First-principles data

Compound, Symmetry, Theory, Result
tetragonal Rh2Tl3, "I4/mcm, no. 140", r²SCAN, cell volume V (40 atoms) 816.8 Å³; volume per atom 20.42 Å³
hexagonal UHS, "P63/mmc, no. 194", GGA-PBE, unit cell volume (Z = 2) 87.96 Å³
cubic Ag6SnWS8, "F-43m, no. 216", r²SCAN, volume of the conventional unit cell (64 atoms) 1626 Å³
Zr2RuZn, P4/mmm, optB86b-vdW, unit cell volume 70.80 Å³; number of formula units Z 1; volume per atom 17.70 Å³
orthorhombic ordered Zr0.5Ti0.5Si2, "F222, no. 22", MACE-MPA-0 (machine-learned potential), volume of the unit cell (24 atoms) 366.1 Å³
trigonal PbMg5Se4Te2, "P3m1, no. 156", SG4, unit-cell volume (Z = 1) 361.8 Å³
tetragonal Hg2SeS, "P-4m2, no. 115", GGA-PBEsol, unit cell volume 108.9 Å³; number of formula units Z 1
Ba(OH)Cl, P63mc, r2SCAN+rVV10, unit-cell volume (8 atoms) 172.6 Å³; volume per atom 21.58 Å³
tetragonal CaMg2Cu4, "I4/mmm, no. 139", r²SCAN, unit cell volume 235.5 Å³; number of formula units Z 2
Ga3AlPN3, Pm, r²SCAN, unit cell volume (Z = 1) 104.4 Å³
YB4, P4/mbm, "MACE-MPA-0 (a learned potential that was trained on PBE), at its own relaxed structure and not DFT's", volume of the conventional unit cell (Z = 4) 204.2 Å³
post-perovskite magnesium metasilicate, -, revPBE0, unit cell volume (20 atoms) 164.0 Å³
cubic AgGa, "Pm-3m, no. 221", r²SCAN, volume of the unit cell 34.81 Å³; number of atoms in the cell 2
WMo2, P4/mmm, PET-OMat-S (machine-learned potential), unit cell volume 95.49 Å³; number of formula units Z 2
TiFeIrIn, F-43m, SOGGA, conventional cell volume (Z = 4) 230.2 Å³
orthorhombic TiAg4Al, "Cmmm, no. 65", GGA-PBEsol, unit cell volume (Z = 2) 193.5 Å³; volume per atom 16.13 Å³
trigonal PtCoCu2Al6, "P3m1, no. 156", GGA-PBEsol, conventional cell volume (10 atoms) 146.6 Å³
tetragonal aluminum nitride (AlN), "P42/mnm, no. 136", HSE, unit cell volume 86.39 Å³; number of atoms in the cell 8
cubic Ta3Os, "Pm-3n, no. 223", GGA-PBE, cell volume V (Z = 2) 137.8 Å³
tetragonal Bi2TaOsO8, "I-4, no. 82", SevenNet-0 (machine-learned potential), volume of the unit cell 332.4 Å³; number of atoms in the cell 24; volume per atom 13.85 Å³
SnO2, I-42d, PET-OMAD-S (machine-learned potential), volume of the conventional unit cell 261.2 Å³; number of atoms in the cell 12; volume per atom 21.76 Å³
CsAcTe2, R-3m, HSE, conventional cell volume (hexagonal axes) 556.9 Å³; number of atoms in the cell 12
orthorhombic MgHg2Se3, "Imm2, no. 44", HSE, cell volume V (Z = 2) 340.3 Å³
orthorhombic ordered MgPb2S2.5Se0.5, "Pmm2, no. 25", r²SCAN, cell volume V 291.5 Å³; number of atoms in the cell 12
ZnIn2GeO6, P-6m2, GGA-PBEsol, volume of the conventional unit cell 119.8 Å³; number of formula units Z 1
tetragonal SrCu2Si2, "I4/mmm, no. 139", PET-OMat-S (machine-learned potential), volume of the unit cell 174.4 Å³; number of atoms in the cell 10; volume per atom 17.44 Å³
defect chalcopyrite mercury thiogallate, -, r²SCAN, cell volume V (Z = 2) 320.5 Å³
rhombohedral AgSb2S4, "R-3m, no. 166", r2SCAN+D3(BJ), "unit cell volume (hexagonal axes, 21 atoms) 460.4 Å³"
hexagonal Rh3AlBi2, "P-62m, no. 189", r²SCAN, volume of the unit cell 120.4 Å³; number of formula units Z 1; volume per atom 20.07 Å³
BaSrCdF6, Imm2, r2SCAN+SOC, conventional cell volume (Z = 2) 291.5 Å³; volume per atom 16.20 Å³
monoclinic NaLiYCl5, "C2/c, no. 15", r2SCAN+rVV10, cell volume V 828.2 Å³; number of atoms in the cell 32
triclinic In6GaSn, "P-1, no. 2", r²SCAN, cell volume 207.3 Å³; number of formula units Z 1